formula & symmetry & system & theory & result \\
\hline
Bi₂La₃Te & Immm & - & r²SCAN+rVV10 & net magnetic moment μ 0.00 μB per atom \\
Ag₄Sc₅Y & P4/mmm & - & DFT-r2SCAN & bulk elastic modulus 73 GPa \\
PbCu3V2O8Cl2 & Ibam & - & DFT-HSE06 & max abs(m) in Cu atomic spheres 0.76 Bohr magnetons \\
GaBe₂CuS₄ & I-42m & for T = 300 K & DFT-r2SCAN & cubic force at classical thermal amplitudes (% of harmonic) 17; % of heat-carrying phonon scattering from 4ph processes 10; 100 × κC/(κP + κC) 1 \\
CrGaSe₃ & Pnma & - & r²SCAN shifted to the HSE06 gap & calculated absorption threshold measured from the band-gap energy 0.20 eV; direct absorption edge (α = 10 μm⁻¹) 2.46 eV; α at 589 nm (direct transitions only) 0.88 per μm; theoretical maximum power conversion efficiency of a 0.5 μm thick solar cell from direct absorption 18.5 % \\
SnPd₄Ti₃ & Pmma & - & DFT-r2SCAN & Ti 3d projected DOS at the Fermi level (states/eV per Ti atom) 1.41; Pd 4d projected DOS at the Fermi level (states/eV per Pd atom) 0.29; Sn 5s projected DOS at the Fermi level (states/eV per Sn atom) 0.032; Sn 5p projected DOS at the Fermi level (states/eV per Sn atom) 0.32 \\
AgBaLiS₂ & Cmme & - & DFT-r2SCAN & effective mass of electrons along the crystallographic a axis 0.30 m₀; electron effective mass along c 0.34 m₀; effective electron mass in the b direction 1.1 m₀ \\
SrAgAuZn & R3m & - & DFT-r2SCAN & luminous transmittance of a 10 nm thick film 49 %; spectral width of the indefinite-permittivity range 0.00 eV; average interband contribution to Im(ε) in the 800–2500 nm range 34 \\
VNbGe₄ & C2/m & - & DFT-r2SCAN & ħω_p (intraband, unscreened) 4.90 eV; unscreened plasma energy (minimum over polarisation directions) 3.98 eV; energy of the lowest plasmon mode 19.25 eV; absorptance averaged over the solar spectrum in the opaque limit 43 %; luminous transmittance of a 10 nm thick film 16 %; spectral width of the indefinite-permittivity range 0.00 eV \\
Cu2SnPS4F & P4/nmm & - & r²SCAN+rVV10 & mass per unit volume 4.06 g/cm3; energy above the convex hull of competing phases 291 meV/atom; energy of cohesion 3.62 eV per atom; N(EF) 0.31 per eV per atom \\
W₃CrC₂N₂ & P3m1 & - & r²SCAN+rVV10 & near-Fermi-level density of states (DOS, window half-width ≈ 0.2 eV) 0.324 states/eV per atom \\
3C-SiC(100) covered by MoNi₄ & - & - & DFT-r2SCAN & interfacial energy γ 1.16 J/m² \\